First-principles data

formula  case  theory  remark  result
O-Al glass (40 at.% Al, balance O)  Nᵢ defect, mean over sites  HSE06 hybrid DFT  this method missed its lab check; a learned potential made the glass; often inside a band  vertical charge transition level above the VBM, charge -2 to -3 5.33 eV; vertical defect level below Ec, charge state -2 to -3 0.13 eV
O-La-Al glass (20 at.% La and 20 at.% Al, balance O)  Co_Al defect, mean over sites  HSE06 hybrid DFT  this method missed its lab check; a learned potential made the glass  vertical charge transition level above the VBM, charge -2 to -1 3.06 eV; vertical defect level below Ec, charge state -2 to -1 2.21 eV
amorphous InGaZnO4  Te on Ga's site, mean over sites  HSE06 hybrid DFT  this method missed its lab check; a learned potential made the glass  vertical charge transition level above the VBM, charge +2 to +1 2.32 eV; vertical defect level below Ec, charge state +2 to +1 0.37 eV
O-Al-Si glass (25 at.% Al and 12.5 at.% Si, balance O)  As_Al defect, mean over sites  HSE06 hybrid DFT  this method missed its lab check; a learned potential made the glass; HSE06 spreads holes too much in silica; only 1 of 6 sites gave a value  vertical charge transition level above the VBM, charge 0 to -1 6.49 eV; vertical defect level below Ec, charge state 0 to -1 -0.72 eV
O-Zr-Al glass (18.2 at.% Zr and 18.2 at.% Al, balance O)  C_O defect, mean over sites  HSE06 hybrid DFT  this method missed its lab check; a learned potential made the glass  vertical charge transition level above the VBM, charge -2 to -1 2.34 eV; vertical defect level below Ec, charge state -2 to -1 2.93 eV
O-Al-Mg glass (28.6 at.% Al and 14.3 at.% Mg, balance O)  Oᵢ defect, mean over sites  HSE06 hybrid DFT  this method missed its lab check; a learned potential made the glass; only 3 of 6 sites gave a value  vertical charge transition level above the VBM, charge -2 to -1 0.46 eV; vertical defect level below Ec, charge state -2 to -1 4.72 eV
O-Al-Hf glass (25 at.% Al and 12.5 at.% Hf, balance O)  Y_Hf defect, mean over sites  HSE06 hybrid DFT  this method missed its lab check; a learned potential made the glass  vertical charge transition level above the VBM, charge 0 to -1 2.68 eV; vertical defect level below Ec, charge state 0 to -1 3.10 eV
O-Te glass (33.3 at.% Te, balance O)  Naᵢ defect, mean over sites  HSE06 hybrid DFT  this method missed its lab check; a learned potential made the glass; only 2 of 6 sites gave a value  vertical charge transition level above the VBM, charge 0 to +1 0.72 eV; vertical defect level below Ec, charge state 0 to +1 3.22 eV